Computed values

Compound; Symmetry; Case; Method; Remark; Result
Cs5GdTe4; P-4m2, #115; -; GGA-PBE; -; "largest site-resolved magnetic moment 6.96 Bohr magnetons; magnetic polarization J 0.13 T; min(E_non-FM) − EFM 0.0 meV per magnetic atom"
MgCd3; Imm2; -; r2SCAN meta-GGA; -; total magnetic moment per atom 0.00 Bohr magnetons per atom
AuGa2; Fm-3m, #225; +3% biaxial (001) strain at constant perpendicular cell length; LDA (VWN); -; "near-Fermi-level density of states (DOS, window half-width ≈ 0.2 eV) 0.333 states/eV per atom; mean magnitude of the group velocity on the Fermi surface 10.94 10⁵ m/s"
MgCr2MoO6; R3, #146; -; r2SCAN+rVV10; -; "D_calc 5.27 g/cc; energy relative to competing phases 107 meV per atom; E_coh per atom 5.66 eV/atom"
GdYZr3N5; R3m, #160; -; r2SCAN meta-GGA; the magnetic order is undecided; total magnetic moment per atom 0.70 Bohr magnetons per atom
NaMgAs; Pnma; -; r2SCAN meta-GGA; -; conduction-band effective mass 0.14 m_0
LiBiO2; R-3m, #166; -; HSE06 hybrid DFT; -; theoretical direct band gap 3.51 eV
PbPdF4; I4/mcm, #140; -; r2SCAN+rVV10; -; mean atomic volume 15.4 Å^3/atom